Simulation summary

Q: What does hybrid DFT (HSE06) give for V5Zn2Al [I4/mmm]?
A: The lowest q = 0 optical phonon frequency ν_opt (minus sign if imaginary) is 134.8 cm⁻¹.

Task: estimate the DFT (PBEsol) result for Al5P3As2 [Imm2, #44].
Answer: lowest q = 0 optical phonon frequency ν_opt (minus sign if imaginary) 78.61 cm⁻¹, average high-frequency dielectric constant 8.813, Tr(κL)/3 at 300 K 35.64 W m-1 K-1, mean κ_lat of the monoisotopic crystal at T = 300 K 35.64 W m-1 K-1 and static refractive index n(0) averaged over directions 2.969

Task: estimate the DFT (PBEsol) result for RbK4CuSb2 [R-3m, #166].
Answer: lowest q = 0 optical phonon frequency ν_opt (minus sign if imaginary) 37.81 cm⁻¹

Task: estimate the DFT (r2SCAN) result for MgZn5S4Se2 [P3m1, #156] ((0001) biaxial strain, ε = +1%).
Answer: lowest q = 0 optical phonon frequency ν_opt (minus sign if imaginary) 36.50 cm⁻¹, average high-frequency dielectric constant 5.383, static refractive index n(0) averaged over directions 2.320 and birefringence (ne − no) -0.019

Q: What does SevenNet-0 (machine-learned potential) give for Cs2RbNbOF5 [I4mm]?
A: The lowest q = 0 optical phonon frequency ν_opt (minus sign if imaginary) is 13.02 cm⁻¹.

Q: What does DFT (r2SCAN) give for Cs2KZrOCl5 [I4mm, #107]?
A: The lowest q = 0 optical phonon frequency ν_opt (minus sign if imaginary) is -39.73 cm⁻¹.

Task: estimate the PET-OMat-S (machine-learned potential) result for KSrSb [P4/nmm, #129].
Answer: lowest q = 0 optical phonon frequency ν_opt (minus sign if imaginary) 25.93 cm⁻¹

Task: estimate the hybrid DFT (HSE06) result for HfZr3Pd2 [P4mm, #99].
Answer: lowest q = 0 optical phonon frequency ν_opt (minus sign if imaginary) 65.18 cm⁻¹

Task: estimate the PET-OMAD-S+D3(BJ) (machine-learned potential) result for MgZn5Te6 [Pmm2, #25].
Answer: lowest q = 0 optical phonon frequency ν_opt (minus sign if imaginary) 32.47 cm⁻¹, Tr(κL)/3 at 300 K 9.843 W m-1 K-1 and mean κ_lat of the monoisotopic crystal at T = 300 K 10.21 W m-1 K-1

Q: What does DFT (PBEsol) give for VNi [Amm2, #38]?
A: The lowest q = 0 optical phonon frequency ν_opt (minus sign if imaginary) is 50.88 cm⁻¹.

Task: estimate the hybrid DFT (HSE06) result for TiCu4 [I4/m, #87].
Answer: lowest q = 0 optical phonon frequency ν_opt (minus sign if imaginary) 157.9 cm⁻¹

Task: estimate the DFT (PBEsol) result for Na2SnZrS4 [P2/m, #10] (at the lattice parameters of Na2SnZrSe4).
Answer: lowest q = 0 optical phonon frequency ν_opt (minus sign if imaginary) 33.48 cm⁻¹

Q: What does SevenNet-l3i5 (machine-learned potential) give for Ta2MoPt [Fm-3m, #225]?
A: The lowest q = 0 optical phonon frequency ν_opt (minus sign if imaginary) is 46.52 cm⁻¹.

Q: What does DFT (PBEsol) give for YMoSi [P4/nmm]?
A: The lowest q = 0 optical phonon frequency ν_opt (minus sign if imaginary) is 133.1 cm⁻¹.

Q: What does SG4 give for MgSc2Sn [P4/mmm, #123]?
A: The lowest q = 0 optical phonon frequency ν_opt (minus sign if imaginary) is 142.4 cm⁻¹.

Task: estimate the DFT (PBEsol) result for CdAl4P4Te [R3m, #160] (uniaxially strained by -2% along [11-20]).
Answer: lowest q = 0 optical phonon frequency ν_opt (minus sign if imaginary) 25.94 cm⁻¹

Q: What does PET-OMAD-S (machine-learned potential) give for PdCuZn2 [P4/mmm, #123]?
A: The lowest q = 0 optical phonon frequency ν_opt (minus sign if imaginary) is 131.2 cm⁻¹.

Q: What does PET-OMat-S (machine-learned potential) give for Au2ZnSiS2Te2 [C2, #5]?
A: The lowest q = 0 optical phonon frequency ν_opt (minus sign if imaginary) is 24.88 cm⁻¹.

Task: estimate the AM05 result for Sr2BaAl [P4mm, #99].
Answer: lowest q = 0 optical phonon frequency ν_opt (minus sign if imaginary) 60.50 cm⁻¹

Task: estimate the SevenNet-l3i5 (machine-learned potential) result for CdGeIn4O8 [R3m, #160].
Answer: lowest q = 0 optical phonon frequency ν_opt (minus sign if imaginary) 76.18 cm⁻¹

Q: What does DFT (r2SCAN) give for LuScZnIn [I4/mmm, #139] ((110) biaxial strain, ε = -3%)?
A: The lowest q = 0 optical phonon frequency ν_opt (minus sign if imaginary) is 64.02 cm⁻¹.

Task: estimate the DFT (r2SCAN) result for chalcopyrite MgSnP2.
Answer: lowest q = 0 optical phonon frequency ν_opt (minus sign if imaginary) 90.44 cm⁻¹, average high-frequency dielectric constant 8.117 and static refractive index n(0) averaged over directions 2.849

Q: What does hybrid DFT (HSE06) give for L12-ordered Fe3Pt?
A: The lowest q = 0 optical phonon frequency ν_opt (minus sign if imaginary) is 134.8 cm⁻¹.

Task: estimate the DFT (PBEsol) result for Rb2InGaS4 [P2/m, #10].
Answer: lowest q = 0 optical phonon frequency ν_opt (minus sign if imaginary) 60.81 cm⁻¹, average high-frequency dielectric constant 6.013 and static refractive index n(0) averaged over directions 2.452

Task: estimate the PET-MAD-S 1.6 (machine-learned potential) result for CaMgAu2In2 [P-3m1, #164].
Answer: lowest q = 0 optical phonon frequency ν_opt (minus sign if imaginary) 42.98 cm⁻¹

Q: What does hybrid DFT (HSE06) give for Ni4SnSiO8 [F-43m] (at 4 GPa)?
A: The lowest q = 0 optical phonon frequency ν_opt (minus sign if imaginary) is 153.4 cm⁻¹.

Q: What does rVV10 give for BaSeSO6 [R3, #146]?
A: The lowest q = 0 optical phonon frequency ν_opt (minus sign if imaginary) is 57.36 cm⁻¹.

Q: What does DFT (PBEsol) give for La4O4TeS [Cmmm, #65]?
A: The lowest q = 0 optical phonon frequency ν_opt (minus sign if imaginary) is 48.14 cm⁻¹.

Task: estimate the MACE-MPA-0 (machine-learned potential) result for Nb4WC2N3 [P-6m2, #187].
Answer: lowest q = 0 optical phonon frequency ν_opt (minus sign if imaginary) 71.14 cm⁻¹

Q: What does DFT (r2SCAN) give for Ba2WO5 [Pnma] (+3% uniaxial strain along [001], other dimensions held)?
A: The lowest q = 0 optical phonon frequency ν_opt (minus sign if imaginary) is 41.33 cm⁻¹, the average high-frequency dielectric constant is 4.147 and the static refractive index n(0) averaged over directions is 2.037.

Task: estimate the DFT-LDA result for Cu2ZnGeTe4 [I-4].
Answer: lowest q = 0 optical phonon frequency ν_opt (minus sign if imaginary) 55.41 cm⁻¹

Task: estimate the DFT (PBEsol) result for ZrNb2Al2 [P4/mbm, #127].
Answer: lowest q = 0 optical phonon frequency ν_opt (minus sign if imaginary) 109.3 cm⁻¹